First-principles data

r²SCAN gives RbMg(CO3)2 (space group C2/c) an energy above the hull (EAH) of 77 meV per atom, a cohesive energy E<sub>c</sub> of 5.29 eV/atom, a density of states at the Fermi level of 0.13 per eV per atom, a Sommerfeld constant without mass enhancement of 3.0 mJ/(mol K²) and a volumetric mass density of 2.86 g/cc.

r2SCAN+U predicts that zincblende CoO (space group F-43m) has a C<sub>V</sub> at 50 K of 7.4 J/(mol K), a C<sub>V</sub> at 100 K of 17.6 J/(mol K), a C<sub>V</sub> at 200 K of 32.0 J/(mol K), a C<sub>V</sub> at 298 K of 39.6 J/(mol K), a C<sub>V</sub> at 600 K of 46.8 J/(mol K) and a C<sub>V</sub> at 1000 K of 48.8 J/(mol K). Measurements on CoO (Fm-3m) find a heat capacity of 55.2 J/(mol K) (298.15 K).

r²SCAN predicts that Al1 N1 Zr3 (space group Cmcm) has a specific heat (300 K) of 0.354 J g⁻¹ K⁻¹ and an electronic specific heat C<sub>el</sub> of 2.0 J/(mol K).

r²SCAN gives Ba4 C2 Cu1 Na1 O10 (space group I-42m) a lattice vibrational entropy at 50 K of 47 J/(mol K), a lattice vibrational entropy at 100 K of 146 J/(mol K), a lattice vibrational entropy at 200 K of 313 J/(mol K), a lattice vibrational entropy at 298 K of 436 J/(mol K), a lattice vibrational entropy at 600 K of 695 J/(mol K) and a lattice vibrational entropy at 1000 K of 905 J/(mol K).

r2SCAN+rVV10 predicts that non-crystalline aluminum yttrium oxide (Al<sub>0.69</sub>Y<sub>0.31</sub>O<sub>1.5</sub>) (remark: a learned potential made the glass) has a vibrational contribution to the entropy at 300 K of 1.92 k_B per atom and a zero-point vibrational energy (ZPVE) of 81.5 meV per atom.

PET-OMAD-S (machine-learned potential) gives As2 Ca1 Zn2 (space group P-3m1) a lowest optical-branch frequency at the BZ center (negative for an imaginary mode) of 71.11 cm-1, a coefficient of linear expansion at 300 K averaged over the three principal axes of 15.77 ×10⁻⁶ K⁻¹, a linear thermal expansion coefficient perpendicular to the c axis at 300 K of 9.392 ×10⁻⁶ K⁻¹, a linear thermal expansivity along c at 300 K of 28.53 ×10⁻⁶ K⁻¹, an overall Grueneisen parameter (T = 300 K) of 1.503 and a molar heat capacity at constant pressure and 300 K of 121.55 J/(mol K).

r²SCAN predicts that Ca3 Mg1 Zn8 (space group R3m) has an energy above the hull (EAH) of 40 meV per atom, a cohesive energy E<sub>c</sub> of 1.89 eV/atom, a density of states at the Fermi level of 0.40 per eV per atom, a Sommerfeld constant without mass enhancement of 11.3 mJ/(mol K²) and a volumetric mass density of 4.93 g/cc.

r²SCAN predicts that Ca2 Ga4 Pd1 Rh3 (space group P-4m2) has an energy above the hull (EAH) of 7 meV per atom, a cohesive energy E<sub>c</sub> of 4.36 eV/atom, a density of states at the Fermi level of 0.38 per eV per atom, a Sommerfeld constant without mass enhancement of 8.9 mJ/(mol K²) and a volumetric mass density of 7.09 g/cc.